Calculated properties

With vdW-DF3-opt2, we obtain for BaGaN (P4/nmm, #129) a unit cell volume of 130.2 Å³ and a number of formula units Z of 2. Calculations on BaAgP (P-6m2, #187) with MS-PBEl yield a unit cell volume of 79.41 Å³ and a number of atoms in the cell of 3. Calculations on gamma-ZrH with DFT (r2SCAN) yield a unit cell volume (4 atoms) of 52.44 Å³. Calculations on ZrPt2S6 (C2/m) with HSE06+D3(BJ) yield a unit cell volume (18 atoms) of 347.8 Å³ and a volume per atom of 19.32 Å³. Calculations on LaMg2Ag4 (I4/mmm, #139) with HSE12s yield a unit cell volume of 299.9 Å³ and a number of atoms in the cell of 14. With DFT (r2SCAN), we obtain for Li2TlNbS4 (I-42m, #121) a unit cell volume of 381.6 Å³ and a number of atoms in the cell of 16. With r2SCAN+U, we obtain for MnUF6 (P21/m, #11) a unit cell volume of 197.1 Å³ and a number of formula units Z of 2. Calculations on Y6ZnSe4 (Cmcm, #63) with r2SCAN+rVV10 yield a unit cell volume (44 atoms) of 1096 Å³.